First-principles data

* orthorhombic Ca6AlSi2 (Immm): DFT (r2SCAN) 3p-projected electron count per Al site in the occupied bands 3.5, occupied Al 3p band centre relative to EF -0.88 eV, 3p-projected electron count per Si site in the occupied bands 4.0, occupied Si 3p band centre relative to EF -1.69 eV
* Mg8Pt2Ag (Imm2): DFT (r2SCAN) 5d-projected electron count per Pt site in the occupied bands 9.5, occupied Pt 5d band centre relative to EF -3.34 eV, 4d-projected electron count per Ag site in the occupied bands 9.9, occupied Ag 4d band centre relative to EF -5.59 eV
* tetragonal CaRh2B2N (I4/mmm): DFT (r2SCAN) 4d-projected electron count per Rh site in the occupied bands 8.3, occupied Rh 4d band centre relative to EF -2.55 eV, 2p-projected electron count per B site in the occupied bands 2.2, occupied B 2p band centre relative to EF -4.71 eV, 2p-projected electron count per N site in the occupied bands 4.3, occupied N 2p band centre relative to EF -5.44 eV
* trigonal Nb2Te3S (P3m1): r2SCAN+rVV10 4d-projected electron count per Nb site in the occupied bands 4.2, occupied Nb 4d band centre relative to EF -2.54 eV, 5s-projected electron count per Te site in the occupied bands 1.8, occupied Te 5s band centre relative to EF -11.10 eV, 5p-projected electron count per Te site in the occupied bands 4.1, occupied Te 5p band centre relative to EF -2.72 eV
* monoclinic CoPt8Cu2 (C2/m): DFT (r2SCAN) 3d-projected electron count per Co site in the occupied bands 7.5, occupied Co 3d band centre relative to EF -2.86 eV, 5d-projected electron count per Pt site in the occupied bands 9.0, occupied Pt 5d band centre relative to EF -3.46 eV, 3d-projected electron count per Cu site in the occupied bands 9.7, occupied Cu 3d band centre relative to EF -2.34 eV
* Ce2Ni3Os (R-3m): DFT (r2SCAN) 5d-projected electron count per Os site in the occupied bands 7.0, occupied Os 5d band centre relative to EF -2.65 eV
* K2NpSbSe4 (P2/m): r2SCAN+rVV10 3p-projected electron count per K site in the occupied bands 6.0, centroid of the occupied K 3p PDOS (E_VBM = 0) -14.66 eV, 6d-projected electron count per Np site in the occupied bands 1.9, 5f-projected electron count per Np site in the occupied bands 4.2, centroid of the occupied Np 5f PDOS (E_VBM = 0) -0.69 eV, 5s-projected electron count per Sb site in the occupied bands 2.0
* monoclinic Hf2ZnGe2 (C2/m): DFT (r2SCAN) 4p-projected electron count per Ge site in the occupied bands 3.2, occupied Ge 4p band centre relative to EF -4.15 eV
* orthorhombic HfGa2Al8 (Immm): DFT (r2SCAN) 3p-projected electron count per Al site in the occupied bands 2.0, occupied Al 3p band centre relative to EF -4.04 eV
* Ba2MnScO6 (Fm-3m): r2SCAN+U 2p-projected electron count per O site in the occupied bands 5.1, occupied O 2p band centre relative to EF -1.84 eV
* monoclinic Cs3YSb2Te6 (C2/m): r2SCAN+rVV10 5p-projected electron count per Cs site in the occupied bands 6.0, centroid of the occupied Cs 5p PDOS (E_VBM = 0) -8.92 eV, 4d-projected electron count per Y site in the occupied bands 1.8, 5s-projected electron count per Sb site in the occupied bands 2.0, centroid of the occupied Sb 5s PDOS (E_VBM = 0) -8.26 eV, 5p-projected electron count per Sb site in the occupied bands 2.6
* triclinic FeAlW2O8 (P-1): r2SCAN+U 3d-projected electron count per Fe site in the occupied bands 5.7, centroid of the occupied Fe 3d PDOS (E_VBM = 0) -6.65 eV, 3p-projected electron count per Al site in the occupied bands 0.6, centroid of the occupied Al 3p PDOS (E_VBM = 0) -6.16 eV, 5d-projected electron count per W site in the occupied bands 3.2, centroid of the occupied W 5d PDOS (E_VBM = 0) -5.08 eV